Calculated properties

Within r²SCAN, the rubidium dysprosium copper sulfide RbDy2CuS4 in Cmcm is found to have an E_f of -1.9 eV/atom.

ordered Sr0.5Ca0.5O in P4/mmm (1/1 SL) was studied in RPA@r²SCAN, where its E_f equals -3.1 eV/atom.

AgHfZn4 in P6/mmm was studied in GGA-PBEsol, where its E_f equals -0.2 eV/atom.

Within MACE-MPA-0 (machine-learned potential), the Ru-Co-Ir compound Ru4Co5Ir3 in C2 is found to have an E_f of 0.1 eV/atom.

the Ca-Rh-Sn compound Ca2Rh2Sn in Immm was studied in r²SCAN, where its E_f equals -0.6 eV/atom.

Within rev-vdW-DF2, the ytterbium boride YbB6 in Pm-3m is found to have an E_f of -0.4 eV/atom.

Within rev-vdW-DF2, PbB2F8 in P-3m1 is found to have an E_f of -2.8 eV/atom.

Within r²SCAN, the strontium lanthanum bismuth selenide Sr4LaBiSe4 in I4/m is found to have an E_f of -2.1 eV/atom.

the cesium potassium iridium oxide Cs3K2IrO6 in C2/m was studied in r²SCAN, where its E_f equals -1.3 eV/atom.

the copper selenide Cu3Se2 in P-421m was studied in r²SCAN, where its E_f equals -0.2 eV/atom. Experimentally, it has a formation enthalpy of -96.8 kJ/mol (298.15 K, mean of direct synthesis calorimetry and electrochemical cell results).

Within MS-PBEl, Nb3SeS8 in C2/m (remark: doubtful: it includes the strain energy of another functional's geometry) is found to have an E_f of -0.5 eV/atom.

Within r²SCAN+SOC, the Ti-Pt-Pd compound Ti2Pt2Pd in P4/mbm (remark: doubtful: it includes the strain energy of another functional's geometry) is found to have an E_f of -0.9 eV/atom.

Tb4N2Se3 in C2/m was studied in r²SCAN, where its E_f equals -2.1 eV/atom.

the barium cadmium hydride Ba2CdH6 in Fm-3m was studied in HSE06, where its E_f equals -0.3 eV/atom.

Hf3S4Te2 in P3m1 was studied in HSE06+D3(BJ), where its E_f equals -1.6 eV/atom.

the magnesium carbide Mg2C3 in Pnnm was studied in r²SCAN+D3(BJ)-ATM, where its E_f equals 0.0 eV/atom. As measured, it has a formation enthalpy of 79.5 kJ/mol (298 K).

Within r²SCAN, the zirconium copper silicide ZrCu4Si2 in R-3m is found to have an E_f of -0.4 eV/atom.

Within r²SCAN, the strontium lead tin oxide Sr3Pb3Sn2O2 in R-3m (1/1 SL) is found to have an E_f of -1.1 eV/atom.

NaSrNb3Te3O18 in P-3m1 was studied in r²SCAN, where its E_f equals -2.0 eV/atom.

Ta2Nb2CN in P3m1 was studied in RPA@r²SCAN, where its E_f equals -0.8 eV/atom.

In2Te2BrI in Cm was studied in PBEsol+D3(BJ) (remark: doubtful: it includes the strain energy of another functional's geometry), where its E_f equals -0.5 eV/atom.

the Rh-Zn-Sn compound Rh4Zn3Sn in I4/mmm was studied in HSE06 (remark: doubtful: it includes the strain energy of another functional's geometry), where its E_f equals -0.7 eV/atom.

Within r²SCAN+rVV10, LaBi2Cu2O4S2 in I4/mmm is found to have an E_f of -1.5 eV/atom.

Within r²SCAN+rVV10, the lithium thallium samarium sulfide LiTlSm2S4 in Cmcm is found to have an E_f of -1.9 eV/atom.